Calculated properties

TiSnS2Se2 (Pm); PBE+D3(BJ); mean interlayer distance: 5.855 angstrom